[r2SCAN+U] Ba7PbCu4Ir4O24 in P2, monoclinic: bulk modulus = 121 GPa
[PBEsol] Hf3IrAl3Si2 in P-62m, hexagonal: bulk modulus = 155 GPa